First-principles data

hcp Sr (P63/mmc) / PBEsol / S(298.15 K): 54.62 J/(mol K); vs observed: Sr (Fm-3m): standard entropy = 54.4 J/(mol K) (298 K)
ZrAl2Ge (I4/mmm) / PBEsol / S(298.15 K): 114.04 J/(mol K)
hcp Ir (P63/mmc) / r²SCAN / S(298.15 K): 37.85 J/(mol K); vs observed: Ir (fcc, Fm-3m): standard entropy = 36.4 J/(mol K) (298 K)
Y2O2Te (I4/mmm) / PBEsol / S(298.15 K): 137.85 J/(mol K)
Ca2PI (R-3m) / LDA / S(298.15 K): 140.04 J/(mol K)
NiIr2 (P-3m1) / r²SCAN / S(298.15 K): 103.35 J/(mol K)
TiRhAl2 (P-6m2) / PBEsol / S(298.15 K): 106.92 J/(mol K)
BaCuAs (P-6m2) / PBEsol / S(298.15 K): 122.73 J/(mol K)